We ran r²SCAN+rVV10 on 2H-NbSe2 (#194) and found that its formation energy from the elements is -1.01 eV per atom.
We ran r²SCAN on rhombohedral SrTm4C2O3 (#166) and found that its formation energy from the elements is -2.24 eV per atom.
When D019 MgCd3 (P63/mmc) is calculated with r²SCAN, the formation energy from the elements is -0.06 eV per atom. In experiments on MgCd3 (P63/mmc), the formation enthalpy is -20.8 kJ/mol for MgCd3 (298 K).
When orthorhombic Ca3PbN (#62) is calculated with r²SCAN, the formation energy from the elements is -0.91 eV per atom.
We ran r²SCAN+rVV10 on orthorhombic LiBaBr3 (#40) and found that its formation energy from the elements is -2.21 eV per atom.
When triclinic SeOBr2 (#2) is calculated with PBE+D3, the formation energy from the elements is -0.32 eV per atom. Experiment gives SeOBr2 (phase not stated) a formation enthalpy of -0.36275 eV/atom (298.15 K).
We ran r²SCAN on rhombohedral Sr2HgUO6 (#166) and found that its formation energy from the elements is -2.81 eV per atom.
We ran HSE on RbH (P63/mmc) and found that its formation energy from the elements is -0.17 eV per atom. Experimentally, RbH (Fm-3m) has a formation enthalpy of -54.34 kJ/mol.
When monoclinic MgAl2H8 (#12) is calculated with vdW-DF-cx, the formation energy from the elements is -0.06 eV per atom. In the lab, MgAl2H8 (P-3m1) shows a formation enthalpy of -23.1 kcal/mol, or -0.0911 eV/atom.
When trigonal Si2S3 (#162) is calculated with r²SCAN, the formation energy from the elements is -0.65 eV per atom.
When PdO2 (Pa-3) is calculated with r²SCAN, the formation energy from the elements is -0.38 eV per atom.
When hexagonal BaIr2 (#191) is calculated with GGA-PBE, the formation energy from the elements is -0.08 eV per atom.
When tetragonal CaOs2Ge2 (#139) is calculated with r²SCAN, the formation energy from the elements is -0.28 eV per atom.
When tetragonal CaPd2P2 (#139) is calculated with MS2 (remark: doubtful: it includes the strain energy of another functional's geometry), the formation energy from the elements is -0.77 eV per atom.
We ran r²SCAN+rVV10 on KAs3O4Cl2 (P1) and found that its formation energy from the elements is -1.39 eV per atom.
When monoclinic Ba2HfTe4 (#12) is calculated with r²SCAN+rVV10, the formation energy from the elements is -1.49 eV per atom.